First-principles data

CaNiSi4O10 (P2, no. 3)
functional: r²SCAN+U
average QTAIM charge of Ca: 1.66 e
average QTAIM charge of Ni: 1.37 e
average QTAIM charge of Si: 3.35 e
average QTAIM charge of O: -1.64 e

F-43m YNiSb(110) on Fm-3m SrS(100)
functional: r²SCAN+rVV10 with HSE06 band edges
valence-band offset (YNiSb minus SrS): 2.33 eV
conduction-band offset (YNiSb minus SrS): -0.69 eV

Na2MnZr2Se6 (C2/m, no. 12)
functional: r²SCAN+rVV10
hole effective mass along [010]: 1.5 m_0
hole band mass in a direction inclined at 4° to [100]: 3.4 m_0
hole effective mass at 4° from the normal to the ab plane: 15 m_0

MnRh3Pt12 (P4/mmm, no. 123)
functional: DFT-r2SCAN
modulus of the Mn atomic spin moment with SO coupling: 4.07 μ_B
net spin magnetic moment including spin–orbit interaction: 2.15 μB per formula unit

Sc4Co3Au (P4/mmm)
functional: DFT-r2SCAN
maximum integrated spin magnetization within an atomic sphere: 1.31 μ_B

BaSr2Zn (P4mm)
functional: DFT-PBEsol
room-temperature resistivity: 48.8 micro-ohm cm

Sc8C2O (C2/m, no. 12), neutral H_{i}, 33 atoms/cell
functional: DFT-HSE06
mean density of states in a window of roughly ±0.4 eV centred on E_F: 0.760 states/eV per atom

Ru (11-20) surface (R-3m, no. 166), 6.7-Å-thick slab
functional: DFT-r2SCAN
mean density of states in a window of roughly ±0.2 eV centred on E_F: 1.223 states/eV per atom

BaTe (Pm-3m)
functional: r²SCAN+rVV10
computed direct band gap: 1.43 eV
computed E_gap with SO coupling: 1.08 eV

MgHf3Co8 (P3m1, no. 156)
functional: DFT-r2SCAN
electric field gradient V_zz at Mg: -0.01 ×10²¹ V/m²

libethenite-type Co2(PO4)(OH)
functional: r²SCAN+U+rVV10
maximum altermagnetic splitting ΔE_max: 0.13 eV
average altermagnetic (AM) splitting of opposite-spin bands: 0.008 eV
energy gain of the most stable altermagnetic configuration over the lowest non-altermagnetic one: 3.7 meV per magnetic atom

Y2Pt2Al (C2/c, no. 15)
functional: DFT-r2SCAN
CIE 1976 lightness: 78
redness (a*): 1
b*: 10
CIE 1976 a,b chroma: 10